Crystal & Space group & Case & Method & Remark & Calculated E$_{gap}$ at the surface [eV] \\
\hline
Bi$_2$AsS$_2$ (100) surface & C2/m, no. 12 & Bi-terminated, with S and As beneath & r2SCAN+rVV10 & - & 0.45 \\
Ca$_2$SiF$_8$ (010) surface & C2/m, no. 12 & terminated by 2 F, with Ca$_2$SiF$_4$ beneath & r²SCAN & - & 7.79 \\
tetragonal SrTiO$_3$ (100) surface & - & O-terminated, with SrTiO beneath & r²SCAN & - & 2.31 \\
CuMg$_5$O$_6$ (131) surface & C2/m, no. 12 & CuMg$_5$O$_6$-terminated, with CuMg$_5$O$_6$ beneath & r²SCAN & - & 0.72 \\
CrFeP (001) surface & Pnma, no. 62 & Cr-terminated, with P beneath & r²SCAN & - & 0.23 \\
YAgW$_2$O$_8$ (11$\bar{1}$) surface & C2/m, no. 12 & terminated by half a layer of O, with half a layer of O and Ag beneath & r²SCAN & - & 3.33 \\
K2CuP4O12 & Cc & (010) surface, ending in 2 O over 2 P & r²SCAN & - & 0.53 \\
Sr2NF & Fd-3m & (210) surface, ending in Sr over Sr2N2F2 & r²SCAN & - & 0.95 \\
RbC$_2$N$_7$O$_6$ (010) surface & P$\bar{1}$, no. 2 & O-terminated, with O and N beneath & r²SCAN & - & 2.61 \\
MnAl$_2$Te$_4$ (001) surface & I$\bar{4}$2m, no. 121 & terminated by half a layer of Mn, with 2 Te beneath & r2SCAN+rVV10 & - & 0.56 \\
Ba3Si4P6 & P21/m & (10-1) surface, ending in half a plane of Ba over Si & r²SCAN & - & 0.69 \\
BaAgP (0001) surface & P6$_3$/mmc, no. 194 & terminated by half a layer of Ba, with AgP beneath & r2SCAN+rVV10 & The ionisation energy lies outside the usual range, so it may be wrong & 0.00 \\